Computed values

r2SCAN+rVV10 predicts that Li2ZrO3 (No. 12) has a unit cell volume of 244.3 Å³ and a number of atoms in the cell of 24.
r2SCAN predicts that Cd2SSe (No. 166) has a unit cell volume (hexagonal axes) of 260.1 Å³ and a number of atoms in the cell of 12.
r2SCAN+rVV10 predicts that scheelite-type BaMoO4 has a volume of the unit cell (Z = 4) of 395.5 Å³.
PBE predicts that hexagonal close-packed Mo has a cell volume V (2 atoms) of 32.25 Å³.
r2SCAN+rVV10 gives LaBiZnO4 (No. 29) a unit cell volume (Z = 8) of 842.8 Å³ and a volume per atom of 15.05 Å³.
PBEsol predicts that Sr4PdAu7Sn2Ge6 (I-42m) has a unit cell volume (40 atoms) of 866.0 Å³.
PBEsol predicts that Be2GeSiAs4 (No. 1) has a volume of the unit cell of 309.0 Å³ and a number of formula units Z of 2.
PET-MAD-S 1.6 (machine-learned potential) gives AlB2-type TaB2 a volume of the conventional unit cell (3 atoms) of 27.37 Å³ and a volume per atom of 9.123 Å³.